| formula | symmetry | method | bulk modulus [GPa] |
|---|---|---|---|
| LuIr$_3$B | Pm$\bar{3}$m, no. 221 | r2SCAN | 248 |
| BaZn | R$\bar{3}$m, no. 166 | PET-OMAD-S (machine-learned potential) | 23 |